Computed values

Task: estimate the HSE06 result for Cl on O's site in BaAl4O7 (Pmn21) (site 4b at 0.13 0.73 0.83).
Answer: E(-1/+1) - E_VBM 5.61 eV and E_CBM - E(-1/+1) 0.45 eV

Task: estimate the r²SCAN result for Pd12MnSc3 (P4/mmm).
Answer: log-log slope of magnetic moment versus volume 0.30 and modulus of hydrostatic compression 159 GPa

Task: estimate the r²SCAN result for RhMn2Ta3 (P4/mmm).
Answer: net spin moment 0.0 μ_B/atom

Task: estimate the r²SCAN+rVV10 result for Ba6PN2F3 (C2/m).
Answer: pressure derivative of the band gap -37.9 meV/GPa, calculated slope of E_g versus the natural logarithm of volume 1.60 eV, calculated dE_g^dir/d ln V 1.29 eV and modulus of hydrostatic compression 42.4 GPa

Task: estimate the HSE06 result for PaIn2NaTe4 (P2/m).
Answer: calculated E_g 0.0 eV

Task: estimate the r²SCAN+rVV10 result for SrSi6N8(100) covered by SnO2(100).
Answer: separation work 3.56 J/m2, shortest interatomic distance across the interface 1.61 angstrom and interface dipole barrier 0.474 eV

Q: What does r²SCAN give for CuYS2 (Pnma)?
A: The high-frequency dielectric constant ε_∞ is 7.11, the ionic dielectric constant ε_ion is 7.30, the refractive index n is 2.67, the birefringence is 0.179, the optical reflectivity at photon energies below E_g is 0.207 and the electronic polarizability volume is 13.3 Å³ per formula unit.

Task: estimate the rVV10 result for an isolated sheet of Mo2S2SeTe (C2/m) (2 layers).
Answer: CBM depth below vacuum 4.6 eV

Q: What does r²SCAN give for ZnCu2SiSeS3 (Cm)?
A: The dν/dP of the highest-wavenumber mode is 7.1 cm-1/GPa, the Grüneisen parameter of the highest-frequency mode is 1.21, the minimum mode Grüneisen parameter for frequencies at or above 50 cm-1 is -0.6 and the elastic bulk modulus is 84 GPa.

Q: What does PET-MAD-S 1.6 (machine-learned potential) give for GeSi5C5Sn (P3m1) (remark: without LO-TO splitting)?
A: The highest-frequency Γ mode without LO–TO splitting is 909 1/cm.

Task: estimate the r²SCAN result for Cu5Pt7 (Pmm2).
Answer: net spin moment 0.0 μ_B/atom

Task: estimate the r²SCAN with HSE06 band edges result for a Mg-on-Si antisite defect (Mg_Si) in wadsleyite (magnesium orthosilicate) (remark: further charges may be stable).
Answer: luminescence band width at 300 K for capture of an electron by the defect with charge -1 0.78 eV

Task: estimate the r²SCAN result for a neutral missing Ag atom (V_Ag) in L12 InAg3 (Ag-rich).
Answer: ΔE_f 0.5 eV

Task: estimate the r²SCAN+rVV10 result for V3TaTe8 (R-3m).
Answer: abs(m_spin) on V (SOC) 1.77 μB and total spin magnetic moment with spin-orbit coupling 5.07 μB per formula unit

Q: What does r²SCAN + SOC give for AlNi15Fe4 (P4/mmm)?
A: The μ₀M_spin is 1.19 T.

Task: estimate the r²SCAN result for Pd5CrSb (P4/mmm).
Answer: EFG tensor eigenvalue V_zz for Cr -0.86 ×10²¹ V/m², (V_xx − V_yy)/V_zz at the Cr site 0.00, magnitude of the Cr quadrupole coupling constant 3.11 MHz, position of the highest-frequency peak in the chromium NQR spectrum 1.56 MHz, EFG tensor eigenvalue V_zz for Sb -4.18 ×10²¹ V/m² and (V_xx − V_yy)/V_zz at the Sb site 0.00